First-principles data

## Cu1 La1 Si3 [I4mm]
DFT (PBEsol) results
magnetic moment per atom: 0.0 Bohr magnetons per atom

## Mg1 N6 Ni1 Ti4 [C2/m]
DFT (r2SCAN) results
remark: the magnetic order is undecided
magnetic moment per atom: 0.1 Bohr magnetons per atom

## Ge1 O7 Y3 [C222$_{1}$]
DFT (r2SCAN) results
magnetic moment per atom: 0.1 Bohr magnetons per atom

## Fe7InN2 [Fm-3m]
DFT (r2SCAN) results
magnetic moment per atom: 1.8 Bohr magnetons per atom